crystal  symmetry  system  method  remark  result  lab value
glassy Hf0.52Y0.48O1.76  -  -  r²SCAN+rVV10  a learned potential made the glass  vibrational entropy at 300 K 2.53 k_B per atom; zero-point energy 63.3 meV/atom  -
ScAgTe2  P-42_1m  -  PET-OMAD-S (machine-learned potential)  -  lowest optical phonon at the zone centre (negative if imaginary) 52.83 cm⁻¹; mean linear thermal expansion coefficient at 300 K 17.59 10⁻⁶/K; thermal expansion coefficient across the c axis at 300 K 31.54 10⁻⁶/K; thermal expansion coefficient along the c axis at 300 K -10.31 10⁻⁶/K; mean Grüneisen parameter at 300 K 1.702; heat capacity at constant pressure at 300 K 99.28 J/(mol K)  -
BaZnTi2N4  Pc  -  PET-MAD, harmonic, at constant volume, on a structure that the potential relaxed and DFT didn't  -  harmonic heat capacity at 298 K by a learned potential 152.8 J/(mol K)  -
NbRhPt3  Cmcm  -  DFT (r2SCAN)  -  energy above hull 5 meV/atom; cohesive energy 6.37 eV/atom; states at Fermi level 0.82 per eV per atom; unenhanced Sommerfeld coefficient 9.70 mJ/(mol K²); density 16.99 g/cm³; formation energy with spin-orbit coupling -0.577 eV/atom  -
Ga4As3P  Cm  -  DFT (r2SCAN)  -  mean linear thermal expansion coefficient at 300 K 5.522 10⁻⁶/K; mean Grüneisen parameter at 300 K 0.735; heat capacity at constant pressure at 300 K 183.36 J/(mol K); entropy at 298.15 K 245.12 J/(mol K)  -
BaTiAs2  P6_3/mmc  on the lattice of BaHfAs2  PBEsol+DMFT  -  electronic heat capacity coefficient γ 2.452 mJ/(mol K²)  -
face-centered cubic Pb  -  -  DFT (LDA)  -  mean linear thermal expansion coefficient at 300 K 22.48 10⁻⁶/K; mean Grüneisen parameter at 300 K 2.443; heat capacity at constant pressure at 300 K 26.40 J/(mol K); entropy at 298.15 K 61.56 J/(mol K)  linear thermal expansion coefficient = 29.3 10⁻⁶/K (milled), Grüneisen parameter = 2.65 (fcc, from thermal expansion, bulk modulus and heat capacity), heat capacity = 26.7 J/(mol K), standard entropy = 65 J/(mol K) (cubic, 298 K)
Hf3Ge2  P4/mbm  -  r²SCAN, harmonic  -  vibrational entropy at 298 K by r2SCAN 177.0 J/(mol K); highest phonon at Γ without the LO shift by r2SCAN 240 cm⁻¹; most imaginary phonon (negative, or 0 if there is none) by r2SCAN 0 cm⁻¹; lowest optical phonon at Γ (negative if imaginary) by r2SCAN 96 cm⁻¹; mean phonon frequency by r2SCAN 150 cm⁻¹; zero-point energy by r2SCAN 28.0 meV per atom  -
telluronevskite (Bi3TeSe2)  -  -  r²SCAN+rVV10  -  energy above hull 2 meV/atom; cohesive energy 2.91 eV/atom; states at Fermi level 0.05 per eV per atom; unenhanced Sommerfeld coefficient 0.66 mJ/(mol K²); density 7.98 g/cm³; formation energy with spin-orbit coupling -0.260 eV/atom  -
Ba2Au3Zn2  Cmcm  -  DFT (r2SCAN)  -  energy above hull 25 meV/atom; cohesive energy 3.08 eV/atom; states at Fermi level 0.51 per eV per atom; unenhanced Sommerfeld coefficient 8.33 mJ/(mol K²); density 9.22 g/cm³; formation energy with spin-orbit coupling -0.609 eV/atom  -
TiV2CN2  I4/mmm  -  PBEsol+DMFT  -  electronic heat capacity coefficient γ 11.784 mJ/(mol K²)  -
MgScAlO4  P2_1/m  -  r²SCAN, harmonic  -  ratio of the lowest phonon gap's upper edge to its lower (1 if there is no gap) by r2SCAN 1; zero-point energy by r2SCAN 78.9 meV per atom; vibrational entropy at 298 K by r2SCAN 100.8 J/(mol K)  -
Pa2N2Po  I4/mmm  -  DFT (r2SCAN)  -  energy above hull 0.0 meV/atom; cohesive energy 6.60 eV/atom; states at Fermi level 0.83 per eV per atom; unenhanced Sommerfeld coefficient 9.85 mJ/(mol K²); density 11.37 g/cm³; formation energy with spin-orbit coupling -1.681 eV/atom  -
YCo2As2  I4/mmm  -  PBEsol+DMFT  -  electronic heat capacity coefficient γ 38.665 mJ/(mol K²)  -
TiMnSb  P4/nmm  (1 0 0) surface, 4.1 Å film  PBEsol+DMFT  -  electronic heat capacity coefficient γ 17.085 mJ/(mol K²)  -
ZrNb2C2  Immm  -  PBEsol+DMFT  -  electronic heat capacity coefficient γ 3.805 mJ/(mol K²)  -
Sr3InRhO6  R-3c  -  DFT (r2SCAN)  -  vibrational entropy (50 K) 15 J/(mol K); vibrational entropy (100 K) 65 J/(mol K); vibrational entropy (200 K) 168 J/(mol K); vibrational entropy (298 K) 252 J/(mol K); vibrational entropy (600 K) 425 J/(mol K); vibrational entropy (1000 K) 560 J/(mol K)  -
Ca2YbTe3  P-3m1  -  r²SCAN+rVV10  -  energy above hull 4 meV/atom; cohesive energy 4.26 eV/atom; states at Fermi level 0.28 per eV per atom; unenhanced Sommerfeld coefficient 3.96 mJ/(mol K²); density 5.60 g/cm³; formation energy with spin-orbit coupling -1.874 eV/atom  -
SrMoPO2  P4/mmm  at 16 GPa  PBEsol+DMFT  -  electronic heat capacity coefficient γ 4.265 mJ/(mol K²)  -
Ti9InAl2  P4/mmm  -  DFT (r2SCAN)  -  energy above hull 29 meV/atom; cohesive energy 4.55 eV/atom; states at Fermi level 0.91 per eV per atom; unenhanced Sommerfeld coefficient 25.7 mJ/(mol K²); density 4.85 g/cm³  -
AgSn4Se6  Cm  -  r²SCAN+rVV10  -  energy above hull 106 meV/atom; cohesive energy 3.34 eV/atom; states at Fermi level 0.20 per eV per atom; unenhanced Sommerfeld coefficient 5.1 mJ/(mol K²); density 6.19 g/cm³; formation energy with spin-orbit coupling -0.312 eV/atom  -
Tl4Sn5Sb8Se24  C2/m  -  r²SCAN+rVV10  -  energy above hull 2 meV/atom; cohesive energy 3.16 eV/atom; states at Fermi level 0.09 per eV per atom; unenhanced Sommerfeld coefficient 8.2 mJ/(mol K²); density 6.31 g/cm³; formation energy with spin-orbit coupling -0.362 eV/atom  -
Y6AuTe5  C2/m  -  r²SCAN+rVV10  -  energy above hull 0.0 meV/atom; cohesive energy 5.04 eV/atom; states at Fermi level 0.27 per eV per atom; unenhanced Sommerfeld coefficient 7.7 mJ/(mol K²); density 6.56 g/cm³; formation energy with spin-orbit coupling -1.506 eV/atom  -
NiPd2Ge4  R-3m  -  DFT (r2SCAN)  -  energy above hull 119 meV/atom; cohesive energy 4.25 eV/atom; states at Fermi level 0.35 per eV per atom; unenhanced Sommerfeld coefficient 5.74 mJ/(mol K²); density 8.13 g/cm³  -
Ni3Ir  Cmmm  -  DFT (r2SCAN)  -  energy above hull 25 meV/atom; cohesive energy 5.26 eV/atom; states at Fermi level 1.00 per eV per atom; unenhanced Sommerfeld coefficient 9.44 mJ/(mol K²); density 13.07 g/cm³; formation energy with spin-orbit coupling 0.006 eV/atom  -
V2AlC MAX phase  P63/mmc  -  PBEsol+DMFT  -  electronic heat capacity coefficient γ 7.100 mJ/(mol K²)  Sommerfeld coefficient = 9.08 mJ/(mol K²) (MAX phase, low-temperature heat capacity)
Co3PdNi4  C2/m  -1% biaxial strain in the (100) plane  PBEsol+DMFT  -  electronic heat capacity coefficient γ 172.80 mJ/(mol K²)  -
Pd5Tl  Cmmm  -  PBEsol+DMFT  -  electronic heat capacity coefficient γ 10.896 mJ/(mol K²)  -
glassy AlHfOxNy (Al:Hf = 56:44, O:N = 87:13)  -  -  r²SCAN+rVV10  a learned potential made the glass  vibrational entropy at 300 K 2.00 k_B per atom; zero-point energy 79.9 meV/atom  -
AgCuIn2Te4  I-42m  -  r²SCAN+rVV10  -  vibrational entropy (50 K) 73.6 J/(mol K); vibrational entropy (100 K) 164.0 J/(mol K); vibrational entropy (200 K) 285.6 J/(mol K); vibrational entropy (298 K) 361.6 J/(mol K); vibrational entropy (600 K) 499.2 J/(mol K); vibrational entropy (1000 K) 600.8 J/(mol K)  -
Ti5O  C2/c  -  r²SCAN, harmonic  -  ratio of the lowest phonon gap's upper edge to its lower (1 if there is no gap) by r2SCAN 1.02; zero-point energy by r2SCAN 49.1 meV per atom; vibrational entropy at 298 K by r2SCAN 140.4 J/(mol K)  -
Ta3Ru  Immm  -  PBEsol+DMFT  -  electronic heat capacity coefficient γ 5.232 mJ/(mol K²)  -